Within PBEsol, with HSE06's band energies, orthorhombic perovskite InPrO3 is found to have an acoustic phonons' share of the electrons' resistance, to the nearest 5% of 0.00 %, a momentum relaxation time of electrons of 21 fs, an electron mobility from full matrix elements, along the best axis of 110 cm²/(V s), a size of the Seebeck coefficient with 10¹⁸ electrons per cm³, by that model of 320 μV/K, an electrons' density-of-states mass on HSE06's bands of 0.39 mₑ and a weighted electron mobility, the mobility times the density-of-states mass to the power 3/2 of 23 cm²/(V s).
Within PBEsol, with HSE06's band energies, zinc-blende GaN [F-43m] is found to have an acoustic phonons' share of the electrons' resistance, to the nearest 5% of 15 %, a momentum relaxation time of electrons of 240 fs, an electron mobility from full matrix elements, along the best axis of 2000 cm²/(V s), a size of the Seebeck coefficient with 10¹⁸ electrons per cm³, by that model of 260 μV/K, an electrons' density-of-states mass on HSE06's bands of 0.20 mₑ and an acoustic phonons' share of the holes' resistance, to the nearest 5% of 45 %.